First-principles data

crystal & space group & functional & energy width ΔE of the hyperbolic window [eV] & interband ε2 averaged over 800–2500 nm \\
\hline
P2H4I3 & C2/c, No. 15 & r2SCAN+rVV10 & 2.26 & 3.1 \\